First-principles data

Compound; Space group; System; Theory; Remark; Result
As₂Ca₂Mg; #36; at 600 K; r2SCAN+rVV10; -; "cubic forces at classical thermal displacements percent of harmonic 24; four phonon percent of heat carrying phonons scattering 9; tunnelling percent of conductivity 13"
double perovskite LiO₆OsPr₂; -; -; r2SCAN; -; "highest phonon frequency 707 cm-1; mean phonon frequency 331 cm-1; Debye temperature of the mean phonon frequency 634 K; widest phonon gap 22 cm-1; zero point energy 61.5 meV/atom; isochoric specific heat at 298 K 0.343 J/(g K)"
Tm(HCO₂)₃; #160; -; r2SCAN; -; "electron density of states mass 2.1 m_e; effective density of conduction states at 300 K 7.5e+19 per cm³; distance to the next conduction band 0.00 eV; hole mass 2.0 m_e; hole density of states mass 11 m_e; effective density of valence states at 300 K 8.8e+20 per cm³"
Ba2Ag2CuZnF14; C2/c; -; r2SCAN shifted to the HSE06 gap; -; "refractive index at long wavelengths 3.36; electronic permittivity 11.3; refractive index at 589 nm 2.00; birefringence at long wavelengths 1.993; birefringence at 589 nm 0.266; onset of direct absorption at 1 per μm 0.50 eV"
MnIr4; I4/m; -; r2SCAN; -; formation energy -0.19 eV per atom
CdTe₂Zn; #160; self-trapped hole; r2SCAN+rVV10; no self-trapped carrier was found; trapping energy 0.00 eV
AlCaH₅; #14; electrons; r2SCAN + spin-orbit coupling; -; "Seebeck coefficient at 600 K (doping 1e+18 per cm³) -552 μV/K; Seebeck coefficient at 600 K (doping 1e+19 per cm³) -355 μV/K; Seebeck coefficient at 600 K (doping 1e+20 per cm³) -171 μV/K"
CrFeO₆Y₂; #14; -; r2SCAN+U; -; mean electron effective mass 3.60 electron masses
Bi₃LaMg₃; #148; point defect Te_Bi, in the growth that favours it most; r2SCAN+rVV10 with HSE06 band edges; further charges may be stable; "formation energy with Fermi level at valence band top (charge +1) -0.16 eV; formation energy with Fermi level at valence band top (charge 0) 0.86 eV"
AgIrZn₂; #123; -; r2SCAN; -; states at Fermi level with spin-orbit coupling 0.26 per eV per atom
Co₂FeTa₂; #71; -; SCAN+rVV10; -; net magnetic moment 0.59 μB per atom
Rh2Cu5; C2/c; -; r2SCAN; -; "states at the Fermi level per eV per atom of its element (Rh 4d) 1.90; states at the Fermi level per eV per atom of its element (Cu 3d) 0.28"
Ba3Sc2O5Br2; I4/mmm; -; r2SCAN+rVV10 shifted to the HSE06 gap; -; "refractive index at 589 nm (across c) 2.00; refractive index at 589 nm (along c) 2.01"
CaSn2O4; Imma; -; r2SCAN shifted to the HSE06 gap; -; "calculated onset above band gap 0.33 eV; onset of direct absorption at 10 per μm 3.26 eV; direct absorption at 589 nm 0.00 per μm; efficiency of an ideal solar cell 0.5 μm thick by direct absorption 7.6 %"
Er2Ni12As7; P-6; -; r2SCAN; -; "mean Bader charge (Er) 1.65 e; mean Bader charge (Ni) 0.04 e; mean Bader charge (As) -0.53 e"
In₆Se₇; #11; electrons; HSE06 + spin-orbit coupling; -; "Seebeck coefficient at 900 K (doping 1e+18 per cm³) -111 μV/K; Seebeck coefficient at 900 K (doping 1e+19 per cm³) -252 μV/K; Seebeck coefficient at 900 K (doping 1e+20 per cm³) -192 μV/K; Seebeck coefficient at 900 K (doping 1e+21 per cm³) -64 μV/K"
AlIrMnNi; #216; -; r2SCAN; -; "nearest neighbours (Mn–Ir) 2.57 Å; nearest neighbours (Mn–Ni) 2.57 Å; nearest neighbours (Ni–Al) 2.57 Å"
CaSe₄TeZn₄; #44; +1.5% shear strain between [100] and [010]; r2SCAN; -; "lowest optical phonon at the zone centre (negative if imaginary) 27.01 cm⁻¹; mean electronic relative permittivity 6.107; long-wavelength refractive index (mean over directions) 2.471"
CsTlUCl6; P-31c; -; r2SCAN+U; -; "nearest neighbours (U–Cl) 2.64 Å; nearest neighbours (Tl–Cl) 3.26 Å; nearest neighbours (Cs–Cl) 3.52 Å"
Li₂MgO₈W₂; #2; -; r2SCAN; -; calculated band gap 4.08 eV
O₉Ta₃Y; #26; -; r2SCAN; -; calculated band gap 3.65 eV
Al₉MgNi₃; #12; -; r2SCAN; -; "plasma frequency 4.26 eV; rms Fermi velocity 6.30 ×10⁵ m/s; resistivity times mean free path 18.4 ×10⁻¹⁶ Ω m²; lowest plasma frequency 4.12 eV; highest plasma frequency 4.46 eV; resistivity times mean free path along best axis 16.9 ×10⁻¹⁶ Ω m²"
CoGe₂Yb; #63; -; r2SCAN; -; formation energy -0.51 eV per atom
MgNiPtSc; #216; -; r2SCAN; -; "wavelength (dip in reflectance) 460 nm; reflectance (dip in reflectance) 36 %"
Tl2(HF2)2F; P-1; -; r2SCAN + spin-orbit coupling; -; "valence spin splitting 0.00 meV; valence spin splitting coefficient α 0.00 eV Å; conduction spin splitting 0.00 meV; conduction spin splitting coefficient α 0.00 eV Å"
XeTe4O4F20; P-1; -; r2SCAN+rVV10; -; "energy above hull 125 meV/atom; cohesive energy 3.12 eV/atom; density 4.34 g/cm³; formation energy with spin-orbit coupling -1.760 eV/atom"
CdF₅In; #15; -; r2SCAN; -; "nearest neighbours (In–F) 2.04 Å; nearest neighbours (Cd–F) 2.14 Å"
ScAs; P63/mmc; -; r2SCAN; -; mean interband ε2 from 800 to 2500 nm 12
CsCuF₆Ga; #74; -; r2SCAN shifted to the HSE06 gap; -; "refractive index at long wavelengths 1.46; electronic permittivity 2.13; refractive index at 589 nm 1.47; birefringence at long wavelengths 0.041; birefringence at 589 nm 0.045; Abbe number 83"
BeRb₂SnTe₄; #70; -; HSE06; -; "calculated least direct gap 1.63 eV; calculated band gap with spin-orbit coupling 1.45 eV"
Co₅Fe₃; #123; -; r2SCAN; -; "density 8.49 g/cm³; energy above competing phases 8 meV/atom; cohesive energy 4.86 eV/atom; states at Fermi level 0.57 per eV per atom"
IrMg₆Pt₅; #10; -; r2SCAN; -; "width of hyperbolic range 0.00 eV; mean interband ε2 from 800 to 2500 nm 34"